DFT results

Crystal  Symmetry  Functional  Remark  Result
cubic perovskite LiSrH3  -  r2SCAN+rVV10  -  total magnetic moment 0.00 μB/formula unit
ZrPd2  I4/mmm, tetragonal  DFT-r2SCAN  -  magnetic moment per formula unit 0.00 μB
KMn2S2  I4/mmm, tetragonal  r2SCAN+rVV10  -  magnetic moment 0.00 μB per formula unit
GaSnO2  R-3m, rhombohedral  DFT-r2SCAN  -  net moment 0.00 μB/formula unit
EuIrAl4Si2  P4/mmm  DFT-r2SCAN  -  total spin moment 0.00 μB/formula unit
AgSbP2S6  P21, monoclinic  r2SCAN+rVV10  -  total magnetic moment 0.00 μB/formula unit
Ti4Mn2CoSn  R-3m, rhombohedral  DFT-r2SCAN  -  total spin moment per formula unit 2.57 μB
Sn2TaS2  R3m, rhombohedral  vdW-DF-cx  -  total spin moment per formula unit 0.00 μB
BaRh3Ge2  Imma  DFT-r2SCAN  -  magnetic moment 0.00 μB per formula unit
Cu4Bi2O  P21/m, monoclinic  r2SCAN+rVV10  -  total spin moment per formula unit 0.00 μB
Rb3LuBr6  P21/c, monoclinic  r2SCAN+rVV10  -  magnetic moment 0.00 μB/formula unit
AgInTeS  I212121  DFT-HSE06  -  total spin moment 0.00 μB per formula unit
Fe3Pt  Pm-3n, cubic  DFT-r2SCAN  -  magnetic moment per formula unit 9.30 μB
V2RuFe  P4/mmm, tetragonal  DFT-PBEsol  -  net moment 1.24 μB/formula unit
Ce2Co3Si5  Ibam, orthorhombic  DFT-r2SCAN  -  total spin moment per formula unit 0.00 μB
Mn2F7  P-1, triclinic  r2SCAN+U  -  magnetic moment 7.00 μB/formula unit
ScPtSn  P-62m, hexagonal  DFT-PBE  -  net moment 0.00 μB/formula unit
TlMnF4  P-43m, cubic  DFT-PBEsol  -  magnetic moment per formula unit 0.00 μB
MgNiCr4S8  I-4m2, tetragonal  DFT-r2SCAN  -  magnetic moment per formula unit 10.00 μB
hexagonal Pd2Ge  P-62m, hexagonal  vdW-DF-cx  -  total magnetic moment 0.00 μB per formula unit
isoferroplatinum (Pt3Fe)  -  revPBE  not the ground state  net magnetisation 4.36 μB per formula unit
Co3Fe  Pm-3m, cubic  DFT-PBEsol  -  net moment 7.44 μB/formula unit
MoSeS  P63mc, hexagonal  HSE06+D3  -  magnetic moment per formula unit 0.00 μB
rock-salt EuSe  Fm-3m, cubic  rVV10  -  magnetic moment per formula unit 6.97 μB